r2SCAN+rVV10 run on SrThSb [I4/mmm] finished: magnetic moment = 0.00 μB/formula unit
PBEsol run on Ag4Fe2Sn2Se7S [Pm] (remark: not the ground state) finished: magnetic moment = 7.87 μB/formula unit
r²SCAN run on TiFeCoGe [F-43m] finished: magnetic moment = 0.00 μB/formula unit
HSE06 run on TlCuZrSe₃ [Cmcm] finished: magnetic moment = 0.00 μB/formula unit
r2SCAN+rVV10 run on Eu₃Pt₁₃B₂ [P6/mmm] (remark: the magnetic order is undecided) finished: magnetic moment = 19.54 μB/formula unit
r2SCAN+rVV10 run on SrHgF4 [I41/amd] finished: magnetic moment = 0.00 μB/formula unit
r2SCAN+U run on Ni₆SiO₈ [Fm-3m] finished: magnetic moment = 0.00 μB/formula unit
r²SCAN run on CaGa₂O(BO₃)₂ [R32] finished: magnetic moment = 0.00 μB/formula unit
r2SCAN+rVV10 run on CsPrZnSeS2 [Cmcm] (remark: 4f moments left out) finished: magnetic moment = 0.00 μB/formula unit
HSE03 run on LiVPO5 [C2/m] (remark: another spin order may be lower) finished: magnetic moment = 1.00 μB/formula unit
r²SCAN run on KNaBa2V2O8 [P-3m1] finished: magnetic moment = 0.00 μB/formula unit
r²SCAN run on MnV₂Se₂S₂ [C2/m] finished: magnetic moment = 1.00 μB/formula unit